r²SCAN+U gives KBe3NiF9 (space group No. 188) an energy above hull of 0.0 meV/atom and a density of 2.76 g/cm³.

r²SCAN with HSE06 band edges predicts that an aluminum dopant on a tin site in SrSnF6 (space group No. 225) (remark: further charges may be stable) has an emission width at 300 K (electron capture at charge 0) of 1.02 eV.

r²SCAN gives Zr2NiAl3 (space group No. 166) a bulk modulus of 131 GPa.

r²SCAN predicts that Co2Ni4Ga2C (space group No. 123) has a mean Bader charge (Co) of 0.25 e, a mean Bader charge (Ni) of -0.08 e, a mean Bader charge (Ga) of 0.44 e and a mean Bader charge (C) of -1.05 e.

r²SCAN predicts that La2AgIn (space group No. 123) has a wavelength (dip in reflectance) of 520 nm and a reflectance (dip in reflectance) of 53 %.

r²SCAN predicts that the random-alloy phase of Ta1−xVx (x = 0.25) (space group No. 229) has a mixing energy of 45.1 meV/atom, an interaction parameter of 0.240 eV per shared site, a density of 14.54 g/cm³ and a volume above Vegard's law of 1.2 %.

r²SCAN+rVV10 gives MgAg2Zn (space group No. 225) a net magnetic moment of 0.00 μB/atom.

r²SCAN predicts that Ca4Po3Te (space group No. 221) has a mean electron effective mass of 0.36 m_e.

r²SCAN+rVV10 predicts that amorphous hafnium titanium silicon tantalum oxide (Ti/(Hf+Ti+Si+Ta) = 0.25, Si/(Hf+Ti+Si+Ta) = 0.12, Ta/(Hf+Ti+Si+Ta) = 0.12) (remark: a learned potential made the glass) has a density of 6.946 g/cm³, a Young's modulus of 119 GPa, a mean coordination of the cations of 5.73, a mean bond length of 2.000 Å and a formation energy of -3.42 eV/atom.

r²SCAN gives MoN (space group No. 194) (absolute temperature 300 K) a median free path (heat carriers) of 31 nm, a median speed (heat carriers) of 3.5 km/s and a median lifetime (heat carriers) of 8.9 ps.

r²SCAN gives MgMo2O7 (space group No. 14) an isochoric specific heat at 298 K of 0.554 J/(g K).

HSE gives C11H12N2O2 (space group No. 2) a computed least direct gap of 4.48 eV and a computed band gap with spin-orbit coupling of 4.43 eV.

r²SCAN predicts that orthorhombic CuS has an interband ε2 (0.5 eV) of 12, an interband ε2 (0.75 eV) of 3.3, an interband ε2 (1 eV) of 3.7, an interband ε2 (1.25 eV) of 3.1, an interband ε2 (1.5 eV) of 2.9 and an interband ε2 (2 eV) of 1.5.

r²SCAN gives Ba4Pd3Ag (space group Pmm2) a shear modulus of 13.7 GPa, a Young's modulus of 35.8 GPa, a Poisson ratio of 0.30, a density of 6.34 g/cm³, a hydrostatic bulk modulus of 30.4 GPa and a universal anisotropy index of 0.23.

rev-vdW-DF2 predicts that VNb2W3 (space group P4/mmm) has a density of states within about 0.2 eV of the Fermi level of 0.719 states/eV per atom.

r²SCAN predicts that Mn2FeSi (space group No. 139) has a reflectance (450 nm) of 52 %, a reflectance (550 nm) of 51 %, a reflectance (633 nm) of 51 % and a reflectance (650 nm) of 50 %.

r²SCAN gives MgAl (space group No. 123) a nearest neighbours (Al–Al) of 2.98 Å and a nearest neighbours (Mg–Mg) of 2.98 Å.

r²SCAN gives KNiO2 (space group No. 12) an energy above competing phases of 14 meV/atom.

r²SCAN gives MgZn2SeO6 (space group No. 15) a mean Bader charge (Mg) of 1.76 e, a mean Bader charge (Zn) of 1.37 e, a mean Bader charge (Se) of 2.91 e and a mean Bader charge (O) of -1.23 e.

GGA-PBEsol predicts that TaIr2Cu (space group P4/mmm) has a resistivity times mean free path, ρλ (mean over directions) of 25.82 10⁻¹⁶ Ω m², a resistivity times mean free path, ρλ (in the basal plane) of 24.53 10⁻¹⁶ Ω m², a resistivity times mean free path, ρλ (along c) of 28.83 10⁻¹⁶ Ω m², a Poisson's ratio (Hill average) of 0.305, a longitudinal speed of sound in a polycrystal of 5.033 km/s and a transverse speed of sound in a polycrystal of 2.663 km/s.

r²SCAN predicts that Cs3CrH6 (space group Fm-3m) has a volume of 19.7 Å³/atom.

optB86b-vdW predicts that NbTiMoS6 (space group No. 156) ((0001)-plane biaxial strain: -1%) has a computed band gap of 0.00 eV.

r²SCAN predicts that Ca2MgCdAs2Cl2 (space group No. 156) has a computed least direct gap of 1.93 eV.

r²SCAN gives the (101) surface of CdZnSn2As4 (space group I-4) a surface energy of 0.58 J/m2.

r²SCAN gives CaMgTl2 (space group No. 225) a volume of 25.9 Å³/atom.

r²SCAN gives Ta4NiIr (space group No. 97) a states at Fermi level with spin-orbit coupling of 0.81 per eV per atom and a cohesive energy with spin-orbit coupling of 7.23 eV/atom.

r²SCAN+rVV10 predicts that Rb2Li3Br5 (space group No. 12) has a nearest neighbours (Li–Br) of 2.48 Å and a nearest neighbours (Rb–Br) of 3.41 Å.

r²SCAN+rVV10 gives CuIn2Se3S (space group No. 1) a states at the Fermi level of 0.73 per eV per atom.

r²SCAN predicts that ScHfCoRu (space group No. 99) has a volume of 16.2 Å³/atom.

r²SCAN gives Ag3SeF8 (space group No. 21) a field gradient Vzz (Se) of 3.40 ×10²¹ V/m² and a field gradient's asymmetry (Se) of 0.06.

r²SCAN gives Hf3Ti5C4 (space group R3m) a shear modulus of 81 GPa and a Young's modulus of 206 GPa.

r²SCAN predicts that YbMo6S8 (space group R-3) has a resistivity times mean free path along worst axis of 45.8 ×10⁻¹⁶ Ω m² and a spin polarisation of current of 14 %.